Simulation summary

r²SCAN predicts that Ti₄V₄Mo₃ intermetallic (space group No. 12) has a Ti 3d PDOS per atom integrated over occupied states of 2.9, a normalized first moment of the occupied Ti 3d projected density of states about E_F of -1.51 eV, a V 3d PDOS per atom integrated over occupied states of 3.9, a normalized first moment of the occupied V 3d projected density of states about E_F of -1.48 eV, a Mo 4d PDOS per atom integrated over occupied states of 5.5 and a normalized first moment of the occupied Mo 4d projected density of states about E_F of -2.10 eV.
r²SCAN+rVV10 predicts that a hole trapped by its own lattice distortion in ordered Hg₀.₂₅Cd₀.₇₅Se (space group No. 215) (remark: no self-trapped carrier was found) has an E_trap of 0.00 eV.